Calculated properties

r²SCAN gives UPaTe₈ [#124] a volume of the unit cell of 735.4 Å³ and a number of atoms in the cell of 20.
MACE-MPA-0 (machine-learned potential) gives In2Ga2AsSb3 [Amm2] a volume of the unit cell of 502.1 Å³ and a number of formula units Z of 2.
r²SCAN gives IrOsRuRe [#38] a volume of the unit cell (Z = 4) of 224.3 Å³.
HSE gives ZrTiCN [#160] a volume of the unit cell (hexagonal axes, Z = 3) of 132.3 Å³.
PET-OMat-S (machine-learned potential) predicts that NiGaLa₂O₆ [#148] has a volume of the unit cell (hexagonal axes, 30 atoms) of 361.2 Å³.
r²SCAN predicts that ZrHfAs₂ [#187] has a volume of the unit cell of 161.0 Å³ and a number of formula units Z of 2.
r²SCAN predicts that BiAg₃Se₄ [#121] has a volume of the unit cell of 452.4 Å³ and a number of formula units Z of 2.
SCAN predicts that TaNb [#221] has a volume of the unit cell (2 atoms) of 35.35 Å³.
GGA-PBEsol gives CsYbSe2 [P63/mmc] a volume of the unit cell (8 atoms) of 241.3 Å³.
GGA-PBEsol predicts that Co₆NbMo [#123] has a volume of the unit cell (8 atoms) of 90.32 Å³.
r²SCAN gives TaTiBa₂O₆ [#123] a volume of the unit cell of 133.3 Å³ and a number of formula units Z of 1.
r²SCAN predicts that Sc₂Ca₂N₃ [#166] has a volume of the unit cell (hexagonal axes, 21 atoms) of 331.2 Å³.
LAK gives MgRbF₃ [#221] a volume of the unit cell (Z = 1) of 66.52 Å³.
GGA-PBEsol gives CGeSi [#164] a volume of the unit cell (Z = 2) of 95.61 Å³ and a volume per atom of 15.94 Å³.
r²SCAN predicts that PdMn₂Cr [#51] has a volume of the unit cell (16 atoms) of 232.6 Å³.
r²SCAN predicts that ZrHf₂CN [#160] has a volume of the unit cell (hexagonal axes, Z = 3) of 219.0 Å³ and a volume per atom of 14.60 Å³.
rSCAN predicts that cubic InN has a volume of the unit cell (Z = 4) of 124.8 Å³ and a volume per atom of 15.60 Å³.
GGA-PBE gives Co₅Ti [#155] (remark: doubtful) a volume of the unit cell (hexagonal axes, 18 atoms) of 204.6 Å³.
r²SCAN+D4 predicts that ZrO₄Se [#11] has a volume of the unit cell of 172.1 Å³ and a number of formula units Z of 2.
EAM (force field) gives Co2Pd [P-3m1] a volume of the unit cell of 37.85 Å³ and a number of atoms in the cell of 3.
r²SCAN+rVV10 predicts that C₆H₁₅NO₄ [#147] has a volume of the unit cell (52 atoms) of 373.4 Å³.
GGA-PBEsol gives double perovskite WMgBa₂O₆ a volume of the unit cell of 525.9 Å³ and a number of formula units Z of 4.
r²SCAN predicts that BaTaReO7 [R-3] has a volume of the unit cell (hexagonal axes) of 931.2 Å³ and a number of atoms in the cell of 60.
r²SCAN+rVV10 predicts that Cr₃SBr₇ [#156] has a volume of the unit cell (11 atoms) of 271.6 Å³ and a volume per atom of 24.69 Å³.